Simulation summary

CoSbF5 (C2/c, No. 15); r2SCAN+U; electron effective mass along a direction 8° from [10−1] 4.8 m_e; electron effective mass along a direction 12° from [101] 7.9 m_e; electron m* (∥ b) 10 m_e
NaTl2Ni2F7 (I4/mmm); r2SCAN+U; in-plane (ab) electron effective mass 0.57 m_e; electron effective mass along the c axis 7.6 m_e